{"formula": "Ba10Sb4O3", "sg": "I4/mmm", "xc": "r²SCAN+rVV10", "mean Bader effective charge QB of Ba [e]": 1.23, "mean Bader effective charge QB of Sb [e]": -1.95, "mean Bader effective charge QB of O [e]": -1.49}
{"formula": "HfTaVO6", "sg": "P42nm", "case": "at 600 K", "xc": "r²SCAN+U", "κL along a in a single 100 nm grain [W/m-K]": 3.7, "lattice thermal conductivity along the b axis within a single 100 nm grain [W/m-K]": 3.7, "grain-interior phonon thermal conductivity parallel to c at 100 nm grain size [W/m-K]": 3.1}
{"formula": "MgAl2Se4", "sg": "R-3m", "case": "Al(Se)", "xc": "HSE06", "remark": "further charges may be stable", "transition level ε(3+/2+) measured from the VBM [eV]": 0.54, "transition level ε(3+/2+) measured down from the CBM [eV]": 1.54, "transition level ε(2+/1+) measured from the VBM [eV]": 0.86, "transition level ε(2+/1+) measured down from the CBM [eV]": 1.22, "transition level ε(1+/1−) measured from the VBM [eV]": 1.20, "transition level ε(1+/1−) measured down from the CBM [eV]": 0.88}
{"formula": "AuPd2In2", "sg": "I4mm", "case": "on the lattice of AuCu2In2", "xc": "rMS-RPBEl", "calculated VBM–CBM gap [eV]": 0.0}
{"formula": "Hf4SnS8", "sg": "R-3m", "xc": "r²SCAN", "abs. cross section per particle volume (small sphere in water, 400–700 nm) [μm²/μm³]": 4.4, "abs. cross section per particle volume (small sphere in water, 700–1350 nm) [μm²/μm³]": 14}
{"formula": "Fe15Ni", "sg": "Pm-3m", "xc": "r²SCAN", "phonon free energy at 50 K [meV per atom]": 41, "phonon free energy at 100 K [meV per atom]": 40, "phonon free energy at 200 K [meV per atom]": 28, "phonon free energy at 298 K [meV per atom]": 6, "phonon free energy at 600 K [meV per atom]": -102, "phonon free energy at 1000 K [meV per atom]": -305}
{"formula": "Mg3IrGa3Ge2", "sg": "P-62m", "xc": "r²SCAN", "mean imaginary part of the interband dielectric function from 800 to 2500 nm": 15}
{"formula": "Ag2Ga2STe3", "sg": "P3m1", "case": "on the lattice of In2Ga2STe3", "xc": "rVV10", "average DOS within approximately ±0.2 eV of the Fermi level [states/eV per atom]": 0.757}
{"formula": "AgPtRhO4", "sg": "Imma", "xc": "r²SCAN", "heat of formation [eV/atom]": -0.6}
{"formula": "Rb2PbCoO4", "sg": "I-4", "xc": "r²SCAN+U", "absolute local spin moment on Co including SOC [Bohr magnetons]": 2.48, "total spin magnetic moment with spin-orbit coupling [μB per formula unit]": 3.00}
{"formula": "InGa6AlSb8", "sg": "P1", "case": "In(Ga)× (site 6 of 6), 32-atom cell, from the pure elements", "xc": "MACE-MPA-0 (machine-learned potential)", "formation enthalpy [eV]": 0.1}
{"formula": "NbIBr2Cl", "sg": "C2/m", "case": "(001) face", "xc": "r²SCAN+rVV10", "VBM depth below vacuum [eV]": 6.5}